DFT results

When CaCe3Se4 [Cmmm] is calculated with r²SCAN (remark: doubtful), the volume of the unit cell is 435.9 Å³, the number of atoms in the cell is 16 and the volume per atom is 27.24 Å³. We ran r²SCAN on Li2NaSb [Fm-3m] and found that its volume of the unit cell (16 atoms) is 317.0 Å³. We ran r2SCAN+rVV10 on AgCuGaInTe4 [I-4] and found that its volume of the unit cell (16 atoms) is 480.0 Å³ and its volume per atom is 30.00 Å³. When Mg3O4Zn [R-3m] is calculated with r2SCAN+rVV10, the volume of the unit cell (hexagonal axes, 24 atoms) is 223.9 Å³. We ran GGA-PBEsol on K6OTe2 [P-3m1] and found that its volume of the unit cell (Z = 1) is 286.9 Å³ and its volume per atom is 31.88 Å³. When orthorhombic GaLiSe2 is calculated with HSE06+D3, the volume of the unit cell is 354.4 Å³, the number of atoms in the cell is 16 and the volume per atom is 22.15 Å³. When AsBi2Ga3 [P3m1] is calculated with PET-OMat-S (machine-learned potential), the volume of the unit cell is 182.3 Å³ and the number of atoms in the cell is 6. We ran PET-OMat-S (machine-learned potential) on AlTe4V [I-4] and found that its volume of the unit cell is 413.1 Å³, its number of atoms in the cell is 12 and its volume per atom is 34.43 Å³. When Cd3HgSe4 [I-42m] is calculated with r2SCAN0, the volume of the unit cell is 457.6 Å³, the number of formula units Z is 2 and the volume per atom is 28.60 Å³. When Ga2Mg2Se5 [Imm2] is calculated with r²SCAN, the volume of the unit cell is 470.3 Å³, the number of atoms in the cell is 18 and the volume per atom is 26.13 Å³. When Au2SnY2 [P42/mnm] is calculated with r²SCAN, the volume of the unit cell is 467.0 Å³, the number of atoms in the cell is 20 and the volume per atom is 23.35 Å³. When I4ORbTa [C2] is calculated with rVV10, the volume of the unit cell (14 atoms) is 470.0 Å³. We ran HSE12 on Cu3In [I4/mmm] and found that its volume of the unit cell is 114.3 Å³ and its number of atoms in the cell is 8. We ran PET-OMAD-S+D3(BJ) (machine-learned potential) on rock-salt AgCl [Fm-3m] and found that its volume of the unit cell (Z = 4) is 154.6 Å³. When Al2NiRh [P4/mmm] is calculated with r2SCAN+rVV10, the volume of the unit cell is 49.72 Å³, the number of formula units Z is 1 and the volume per atom is 12.43 Å³. When Al3CoTi2 [R-3m] is calculated with r²SCAN, the volume of the unit cell (hexagonal axes) is 262.7 Å³ and the number of formula units Z is 3. We ran GGA-PBEsol on η-Cu2In [P63/mmc] and found that its volume of the unit cell is 87.19 Å³ and its number of atoms in the cell is 6. When AlB2-type DyGa2 is calculated with r²SCAN, the volume of the unit cell is 61.89 Å³ and the number of formula units Z is 1. When SiSeBr2 [C2/m] is calculated with DFT-LDA, the volume of the unit cell (16 atoms) is 399.1 Å³ and the volume per atom is 24.94 Å³. When BY [Pnma] is calculated with r²SCAN, the volume of the unit cell (Z = 8) is 293.3 Å³. When β-In2Se3 [R-3m] is calculated with PBE+D3(BJ), the volume of the unit cell (hexagonal axes) is 373.7 Å³, the number of formula units Z is 3 and the volume per atom is 24.91 Å³. We ran GGA-PBEsol on GdY5 [Pm] and found that its volume of the unit cell is 187.4 Å³ and its number of atoms in the cell is 6. We ran PET-MAD-S 1.6 (machine-learned potential) on SiSn [Cm] and found that its volume of the unit cell is 322.7 Å³, its number of formula units Z is 6 and its volume per atom is 26.89 Å³. We ran r2SCAN+rVV10 on AgAl2AsSe2 [I-4m2] and found that its volume of the unit cell (Z = 2) is 285.6 Å³.